Calculated properties

Within r²SCAN, Ca3Ni6P5 (Pmmn) is found to have an energy above hull (E_hull) of 54 meV atom⁻¹, a cohesive energy per atom of 4.51 eV per atom, a density of states at the Fermi energy of 0.62 per eV per atom, a band-structure Sommerfeld coefficient γ_band of 20.3 mJ/(mol K²) and a crystal density of 5.08 g cm⁻³.
FeRh7 (Fm-3m) was studied in r²SCAN, where its energy above hull (E_hull) equals 0.0 meV atom⁻¹, its cohesive energy per atom equals 5.41 eV per atom, its density of states at the Fermi energy equals 0.90 per eV per atom, its band-structure Sommerfeld coefficient γ_band equals 16.96 mJ/(mol K²) and its crystal density equals 11.84 g cm⁻³.
Within r²SCAN, Al3La3Si (Imm2) is found to have an energy above hull (E_hull) of 43 meV atom⁻¹, a cohesive energy per atom of 4.46 eV per atom, a density of states at the Fermi energy of 0.62 per eV per atom, a band-structure Sommerfeld coefficient γ_band of 10.29 mJ/(mol K²) and a crystal density of 4.61 g cm⁻³.
Within r²SCAN, Sc2HfNi9 (P63/mmc) is found to have an energy above hull (E_hull) of 32 meV atom⁻¹, a cohesive energy per atom of 5.09 eV per atom, a density of states at the Fermi energy of 0.83 per eV per atom, a band-structure Sommerfeld coefficient γ_band of 23.5 mJ/(mol K²), a crystal density of 8.62 g cm⁻³ and a ΔE_f with SOC of -0.401 eV per atom.
FeGaNNi2 (P4/mmm) was studied in r²SCAN, where its energy above hull (E_hull) equals 158 meV atom⁻¹, its cohesive energy per atom equals 4.50 eV per atom, its density of states at the Fermi energy equals 0.20 per eV per atom, its band-structure Sommerfeld coefficient γ_band equals 2.40 mJ/(mol K²) and its crystal density equals 8.00 g cm⁻³.
Ga3Rh (P42/mnm) was studied in r²SCAN, where its energy above hull (E_hull) equals 16 meV atom⁻¹, its cohesive energy per atom equals 3.92 eV per atom, its density of states at the Fermi energy equals 0.16 per eV per atom, its band-structure Sommerfeld coefficient γ_band equals 1.48 mJ/(mol K²) and its crystal density equals 7.50 g cm⁻³.
Within r²SCAN, GaNi4Pu2Si3 (P-4m2) is found to have an energy above hull (E_hull) of 0.0 meV atom⁻¹, a cohesive energy per atom of 4.88 eV per atom, a density of states at the Fermi energy of 0.91 per eV per atom, a band-structure Sommerfeld coefficient γ_band of 21.6 mJ/(mol K²), a crystal density of 9.59 g cm⁻³ and a ΔE_f with SOC of -0.695 eV per atom.
Within r²SCAN, Ti6Ir5Pd (C2/m) is found to have an energy above hull (E_hull) of 18 meV atom⁻¹, a cohesive energy per atom of 6.53 eV per atom, a density of states at the Fermi energy of 0.59 per eV per atom, a band-structure Sommerfeld coefficient γ_band of 16.6 mJ/(mol K²), a crystal density of 12.55 g cm⁻³ and a ΔE_f with SOC of -0.874 eV per atom.
Rh9W2Zn (P4/mmm) was studied in r²SCAN, where its energy above hull (E_hull) equals 5 meV atom⁻¹, its cohesive energy per atom equals 5.79 eV per atom, its density of states at the Fermi energy equals 0.67 per eV per atom, its band-structure Sommerfeld coefficient γ_band equals 19.0 mJ/(mol K²), its crystal density equals 13.46 g cm⁻³ and its ΔE_f with SOC equals -0.256 eV per atom.
LaNiPRhSn (P4/nmm) was studied in r²SCAN, where its energy above hull (E_hull) equals 45 meV atom⁻¹, its cohesive energy per atom equals 5.06 eV per atom, its density of states at the Fermi energy equals 0.59 per eV per atom, its band-structure Sommerfeld coefficient γ_band equals 7.00 mJ/(mol K²), its crystal density equals 8.11 g cm⁻³ and its ΔE_f with SOC equals -0.923 eV per atom.
Within r²SCAN, HfZr3 (Imm2) is found to have an energy above hull (E_hull) of 35 meV atom⁻¹, a cohesive energy per atom of 5.85 eV per atom, a density of states at the Fermi energy of 0.73 per eV per atom, a band-structure Sommerfeld coefficient γ_band of 6.84 mJ/(mol K²), a crystal density of 8.09 g cm⁻³ and a ΔE_f with SOC of 0.011 eV per atom.
Au2Bi4Ni (R-3m) was studied in r2SCAN+rVV10, where its energy above hull (E_hull) equals 52 meV atom⁻¹, its cohesive energy per atom equals 3.20 eV per atom, its density of states at the Fermi energy equals 0.52 per eV per atom, its band-structure Sommerfeld coefficient γ_band equals 8.54 mJ/(mol K²), its crystal density equals 12.35 g cm⁻³ and its ΔE_f with SOC equals 0.071 eV per atom.
AlCoGaIr (F-43m) was studied in r²SCAN, where its energy above hull (E_hull) equals 37 meV atom⁻¹, its cohesive energy per atom equals 5.15 eV per atom, its density of states at the Fermi energy equals 0.23 per eV per atom, its band-structure Sommerfeld coefficient γ_band equals 2.20 mJ/(mol K²), its crystal density equals 11.27 g cm⁻³ and its ΔE_f with SOC equals -0.564 eV per atom.
RhRuScY (P4mm) was studied in r²SCAN, where its energy above hull (E_hull) equals 29 meV atom⁻¹, its cohesive energy per atom equals 5.67 eV per atom, its density of states at the Fermi energy equals 0.48 per eV per atom, its band-structure Sommerfeld coefficient γ_band equals 4.48 mJ/(mol K²) and its crystal density equals 7.79 g cm⁻³.
Zr2Pt (Pnma) was studied in r²SCAN, where its energy above hull (E_hull) equals 16 meV atom⁻¹, its cohesive energy per atom equals 6.50 eV per atom, its density of states at the Fermi energy equals 0.77 per eV per atom, its band-structure Sommerfeld coefficient γ_band equals 5.46 mJ/(mol K²), its crystal density equals 10.01 g cm⁻³ and its ΔE_f with SOC equals -0.816 eV per atom.
Within r²SCAN, CuNi14Zn (Amm2) is found to have an energy above hull (E_hull) of 33 meV atom⁻¹, a cohesive energy per atom of 4.41 eV per atom, a density of states at the Fermi energy of 1.05 per eV per atom, a band-structure Sommerfeld coefficient γ_band of 39.4 mJ/(mol K²) and a crystal density of 9.22 g cm⁻³.